First-principles data

We ran r2SCAN on Li3PrSb2 (lithium praseodymium antimonide) (P-3m1) and found that its conventional cell volume (Z = 1) is 136.1 Å³ and its volume per atom is 22.69 Å³.
When intermetallic InAg (Pmma) is calculated with PET-OMat-S (machine-learned potential), the unit cell volume is 84.83 Å³ and the number of atoms in the cell is 4.
We ran r2SCAN+SOC on intermetallic PtIn2 (Fm-3m) and found that its unit cell volume (Z = 4) is 262.0 Å³.
When intermetallic GdGaSn2 (P4/mmm) is calculated with r2SCAN, the cell volume V (4 atoms) is 95.68 Å³.
We ran r2SCAN on LaFeNi4 (Cmmm) and found that its conventional cell volume (Z = 2) is 173.0 Å³.
When TeOBr2 (C2/m) is calculated with r2SCAN+rVV10, the cell volume V is 400.3 Å³ and the number of formula units Z is 4.
We ran MACE-MPA-0+D3(BJ) (machine-learned potential) on ordered LaSe0.5S1.5 (Imm2) and found that its cell volume V is 308.1 Å³ and its number of atoms in the cell is 12.
We ran PBE+D3(BJ) on AuAlCl2Br2 (Cm) and found that its volume of the unit cell is 311.4 Å³ and its number of formula units Z is 2.